Calculated properties

## potassium gold sulfide (KAu3S2) (space group P-3m1)
r²SCAN+rVV10 shifted to the HSE06 gap results
refractive index at 589 nm (E ⊥ c): 3.07
n_c(589 nm): 2.58